SG4 predicts that RuPtRh4Co2Al8 (P2/m) has a conventional cell volume of 205.1 Å³ and a number of atoms in the cell of 16.
SevenNet-l3i5 (machine-learned potential) gives zinc-blende SiGe (F-43m) a conventional cell volume of 174.9 Å³ and a number of formula units Z of 4.
DFT-PBEsol predicts that the titanium nickel silicide TiNiSi4 (R-3m) has a conventional cell volume (hexagonal axes, Z = 3) of 261.1 Å³.
DFT (LDA) gives the nickel scandium nitride NiSc4N3 (P4mm) a conventional cell volume of 190.4 Å³ and a number of atoms in the cell of 16.
PET-OMat-S (machine-learned potential) predicts that Sc3Zn intermetallic (Pm-3m) has a conventional cell volume (4 atoms) of 85.76 Å³.
DFT-r2SCAN predicts that Ti3Cu2Al intermetallic (Pmmn) has a conventional cell volume of 178.7 Å³ and a number of formula units Z of 2.
DFT-r2SCAN gives the scandium zirconium indium nitride ScZrInN (P-3m1) a conventional cell volume (Z = 2) of 138.8 Å³.
optB88-vdW predicts that fluorite-type nickel disilicide has a conventional cell volume of 163.0 Å³ and a number of atoms in the cell of 12.
DFT-PBEsol predicts that La5Se5S2 (C2/m) has a conventional cell volume (Z = 2) of 673.4 Å³.
DFT-HSE06 gives Bi3Cs4SbN4 (Cm) (remark: doubtful: it relaxed to a cell whose proportions differ from the given one's by over 8%) a conventional cell volume of 1016 Å³, a number of formula units Z of 2 and a volume per atom of 42.35 Å³.
PBE+D3 predicts that the beryllium cadmium telluride BeCd2Te3 (P3m1) has a conventional cell volume of 181.4 Å³ and a number of formula units Z of 1.
DFT (LDA) predicts that the aluminum lead telluride AlPbTe (R-3m) has a conventional cell volume (hexagonal axes) of 554.8 Å³, a number of atoms in the cell of 18 and a volume per atom of 30.82 Å³.
rev-vdW-DF2 gives As2TeSe2 (C2/m) a conventional cell volume of 513.0 Å³ and a number of atoms in the cell of 20.
r²SCAN+rVV10 predicts that the calcium hafnium nitride Ca2HfN2 (P-3m1) has a conventional cell volume (Z = 1) of 84.10 Å³.
DFT-r2SCAN gives zinc-blende mercury(II) telluride a conventional cell volume of 283.9 Å³ and a number of formula units Z of 4.
DFT-r2SCAN predicts that the magnesium copper silicide Mg2CuSi (Amm2) has a conventional cell volume of 134.7 Å³ and a number of formula units Z of 2.
DFT-HSE06 predicts that the potassium samarium telluride KSmTe2 (R-3m) has a conventional cell volume (hexagonal axes, Z = 3) of 444.0 Å³.
DFT-PBE predicts that rock-salt calcium monosulfide (Fm-3m) has a conventional cell volume of 186.8 Å³ and a number of atoms in the cell of 8.
DFT-r2SCAN gives FeAl4 intermetallic (Im-3m) a conventional cell volume (Z = 2) of 173.9 Å³.
r²SCAN+U gives the copper zinc molybdenum oxide Cu8Zn7Mo12O48 (P1) a conventional cell volume (Z = 1) of 957.8 Å³ and a volume per atom of 12.77 Å³.
DFT-HSE06 predicts that the titanium tungsten boride TiWB (Cmcm) has a conventional cell volume (12 atoms) of 145.8 Å³.
AM05 gives fcc elemental iron (remark: not the ground state; doubtful) a conventional cell volume of 39.14 Å³ and a number of atoms in the cell of 4.
r²SCAN+U+rVV10 predicts that the radium nickel bromide Ra2NiBr6 (P2_1/c) has a conventional cell volume of 551.7 Å³, a number of formula units Z of 2 and a volume per atom of 30.65 Å³.
DFT-r2SCAN predicts that AlAgGeS4 (I-4) has a conventional cell volume of 310.5 Å³ and a number of atoms in the cell of 14.
PET-MAD-S 1.6+D3(BJ) (machine-learned potential) predicts that the zinc bismuth selenide ZnBi2Se4 (R-3m) has a conventional cell volume (hexagonal axes, Z = 3) of 535.0 Å³ and a volume per atom of 25.48 Å³.
SevenNet-0 (machine-learned potential) predicts that Ru2NF2Cl (Pmmm) (remark: doubtful: it relaxed to a cell whose proportions differ from the given one's by over 8%) has a conventional cell volume of 85.71 Å³ and a number of formula units Z of 1.
DFT-r2SCAN gives the calcium aluminum arsenide Ca3AlAs3 (Cmce) a conventional cell volume of 1413 Å³ and a number of atoms in the cell of 56.
DFT (LDA) gives K2BrI (P4/mmm) a conventional cell volume of 124.9 Å³ and a number of formula units Z of 1.
DFT (LDA) predicts that the copper gold indium telluride CuAuIn2Te4 (I-4) has a conventional cell volume (Z = 2) of 494.1 Å³.
DFT-r2SCAN gives CrAg3O4F (P-43m) a conventional cell volume of 127.5 Å³ and a number of formula units Z of 1.
DFT (LDA) gives GeSi5 (P3m1) a conventional cell volume of 120.8 Å³ and a number of formula units Z of 1.
DFT-PBEsol predicts that NaCl-type sodium iodide has a conventional cell volume (8 atoms) of 262.9 Å³ and a volume per atom of 32.87 Å³.